Calculated properties

Within DFT (r2SCAN), ScCoGa₅ (No. 123) is found to have a volume of the conventional unit cell (7 atoms) of 110.3 Å³.
Within rev-vdW-DF2, GeCOF6 (P1) is found to have a cell volume of 137.9 Å³ and a number of atoms in the cell of 9.
Within DFT (r2SCAN), Mn3Co20B6 (Fm-3m) is found to have a cell volume of 1137 Å³ and a number of atoms in the cell of 116.
Zn5O4 (Pmc21) was studied in DFT (r2SCAN), where its volume of the conventional unit cell (Z = 8) equals 884.9 Å³ and its volume per atom equals 12.29 Å³.
Within DFT (r2SCAN), LaRh2Ge2 (I4/mmm) is found to have a unit-cell volume of 186.8 Å³, a number of formula units Z of 2 and a volume per atom of 18.68 Å³.
Ca₃Ni₂ (No. 139) was studied in DFT (r2SCAN), where its unit-cell volume (10 atoms) equals 267.8 Å³.
MoReS₄ (No. 8) was studied in PBE+D3(BJ), where its volume of the conventional unit cell (12 atoms) equals 204.6 Å³.
dimagnesium germanide (No. 129) was studied in DFT (r2SCAN), where its conventional cell volume equals 122.0 Å³, its number of atoms in the cell equals 6 and its volume per atom equals 20.33 Å³.
WPdSi (No. 189) was studied in DFT (PBEsol), where its cell volume (Z = 3) equals 127.4 Å³.
Within DFT (r2SCAN), Li10Mg3Zn7N10 (C222) is found to have a cell volume V of 584.4 Å³, a number of formula units Z of 2 and a volume per atom of 9.740 Å³.
Within MS-B86bl, Co₃NiSi₈ (No. 221) is found to have a unit cell volume of 152.0 Å³ and a number of formula units Z of 1.
Within DFT (PBE), B₃C₂N₃ (No. 160) is found to have a cell volume V (hexagonal axes) of 142.1 Å³, a number of formula units Z of 3 and a volume per atom of 5.920 Å³.
Ba2AlGa3Te8 (P-42m) was studied in DFT (r2SCAN), where its volume of the unit cell equals 501.8 Å³ and its number of formula units Z equals 1.
K₂MgSnTe₄ (No. 121) was studied in B3PW91, where its cell volume V (16 atoms) equals 569.6 Å³.
Within r2SCAN+U+rVV10, NiGe(BO₃)₂ (No. 148) is found to have a unit cell volume (hexagonal axes, Z = 3) of 255.3 Å³ and a volume per atom of 8.510 Å³.
Within hybrid DFT (HSE06), CsLi₂Cl₃ (No. 115) is found to have a volume of the unit cell of 153.7 Å³ and a number of formula units Z of 1.
Within DFT (PBEsol), In₂GaN₂Sb (No. 156) is found to have a unit cell volume of 110.0 Å³, a number of formula units Z of 1 and a volume per atom of 18.33 Å³.
Within optB86b-vdW, CuBi (No. 166) is found to have a conventional cell volume (hexagonal axes) of 271.8 Å³ and a number of formula units Z of 6.
Within r2SCAN+rVV10, Tb4As2Se3 (Cm) is found to have a cell volume V (54 atoms) of 1456 Å³.
MoCuNi₂ (No. 25) was studied in revTPSS, where its volume of the conventional unit cell equals 47.57 Å³ and its number of formula units Z equals 1.
Within TM, ordered TiPtSn₀.₅Si₀.₅ (No. 115) is found to have a conventional cell volume (6 atoms) of 108.3 Å³.
Within DFT (r2SCAN), layered lithium cobalt dioxide is found to have a unit-cell volume (hexagonal axes) of 95.30 Å³ and a number of atoms in the cell of 12.
Within PET-OMat-S (machine-learned potential), Bi₃SbSeTe₅ (No. 8) is found to have a cell volume V (Z = 2) of 720.1 Å³.
Within r2SCANh, K₂Cu₂ZrS₄ (No. 12) is found to have a volume of the conventional unit cell of 373.3 Å³, a number of atoms in the cell of 18 and a volume per atom of 20.74 Å³.